Computed values

* ordered Ba0.75Sr0.25O (Pm-3m): LDA volume of the unit cell (8 atoms) 154.9 Å³
* Cu4Zn3Ga2 (R-3m): r2SCAN+rVV10 volume of the unit cell (hexagonal axes) 362.6 Å³, number of formula units Z 3
* Al6P3As2Sb (P3m1): PBEsol volume of the unit cell 271.3 Å³, number of atoms in the cell 12, volume per atom 22.61 Å³
* HfPtNiAl (F-43m): MS-PBEl volume of the unit cell 242.4 Å³, number of atoms in the cell 16
* double perovskite La2NiMoO6: r2SCAN volume of the unit cell 252.0 Å³, number of atoms in the cell 20, volume per atom 12.60 Å³
* Ti4VN5 (Immm): r2SCAN volume of the unit cell 188.2 Å³, number of formula units Z 2, volume per atom 9.410 Å³
* Ba2MgB6O12 (R-3): r2SCAN+rVV10 volume of the unit cell (hexagonal axes, 63 atoms) 706.2 Å³, volume per atom 11.21 Å³
* ZrTaSi4 (F222): PBEsol volume of the unit cell (Z = 4) 364.0 Å³
* Zr3Ru (Immm): PET-OMat-S (machine-learned potential) volume of the unit cell 161.3 Å³, number of formula units Z 2
* Nb2WCo9 (R3m): PET-OMat-S (machine-learned potential) volume of the unit cell (hexagonal axes) 428.0 Å³, number of formula units Z 3
* SrLiZn2Ga (Imm2): r2SCAN volume of the unit cell 211.5 Å³, number of atoms in the cell 10
* ordered Ba0.5Ca0.5 (Fd-3m): PBEsol volume of the unit cell 765.0 Å³, number of atoms in the cell 16
* CdZn3Se4 (I-42m): r2SCAN volume of the unit cell 386.1 Å³, number of formula units Z 2, volume per atom 24.13 Å³
* Au3Ag2Cu2Sn2 (P3m1): MACE-MPA-0 (machine-learned potential) volume of the unit cell 161.9 Å³, number of atoms in the cell 9
* Ge2Se3 (C2/m): rev-vdW-DF2 volume of the unit cell (10 atoms) 222.5 Å³
* NaLa4GaS8 (I-4): r2SCAN+rVV10 volume of the unit cell (Z = 2) 667.8 Å³